ScV2O6 in Cm; derived from Berry phases for the Born charges (r2SCAN+U); largest principal component of the Born dynamical charge on vanadium: 6.07 e